First-principles data

Nb2GaC in R-3m was studied in r2SCAN, where its unit cell volume (hexagonal axes) equals 175.2 Å³, its number of atoms in the cell equals 12 and its volume per atom equals 14.60 Å³.
Within revTPSS, GeO2 in I41/amd is found to have a cell volume V of 130.1 Å³ and a number of formula units Z of 4.
Within HSE06+D3(BJ), HfSeH2 in R-3m is found to have a unit cell volume (hexagonal axes) of 289.3 Å³ and a number of atoms in the cell of 24.
CsRbCr2F6 in P4/m was studied in r2SCAN, where its cell volume V equals 159.9 Å³ and its number of formula units Z equals 1.